Computed values

Bi₂Te₂O₇ (space group C2/m); DSH; theoretical minimum vertical band gap 4.995 eV
AlInO₃ (space group R-3), at 300 K; r2SCAN; a-axis lattice thermal conductivity 13 W/(m·K); lattice thermal conductivity along the b axis 13 W/(m·K); κph ∥ c 14 W/(m·K)
Sn₂AsP (space group Amm2); r2SCAN; reflectance at 450 nm 65 %; reflectance at 550 nm 57 %; reflectance at 633 nm 53 %; reflectance at 650 nm 52 %
Ga₃AgAs₂Se₂ (space group P-4m2), at 600 K; r2SCAN; 50% thermal conductivity accumulation frequency 69 cm-1; 90% thermal conductivity accumulation frequency 164 cm-1
CaTe₂O₅ (space group P2₁/c), Sb_{Te}, site 4e at 0.35 0.14 0.49; r²SCAN with HSE06 band edges; unpaired electron count at charge +1 0.00; unpaired electron count at charge 0 1; unpaired electron count at charge -1 0.00
Sm₂Te₅ (space group Cmcm); r²SCAN+rVV10; Sm 5d orbital occupancy per atom 2.1; Te 5s orbital occupancy per atom 1.8; tellurium 5s band centre (filled states only, Fermi level at zero) -11.33 eV; Te 5p orbital occupancy per atom 4.3; tellurium 5p band centre (filled states only, Fermi level at zero) -2.96 eV
TiSc₄N₄ (space group I4/m); r2SCAN; cell volume per atom 12 Å3/atom
GaFe₈Zr₃ (space group P3m1); r²SCAN+SOC; μ₀M_spin 1.03 T
Zr₀.₅₉B₀.₂₅Ti₀.₁₆ glass; r2SCAN (remark: a learned potential made the glass); ρKG(300 K) 186 micro-ohm cm
Ga₂MgGeN₄ (space group Pmm2); r²SCAN+D3(BJ) (remark: doubtful); direction-averaged hole mass mh (harmonic mean) 1.234 m_e
AgAlTe₂(110)/CuInTe₂(110) interface; HSE06 (remark: not checked against measurements); VBM of AgAlTe₂ relative to CuInTe₂ -0.46 eV; CBM of AgAlTe₂ relative to CuInTe₂ 0.67 eV
TaNiBiO₆ (space group P4₂nm); HSE06; highest Ni on-site moment magnitude within atom-centered spheres 1.73 Bohr magnetons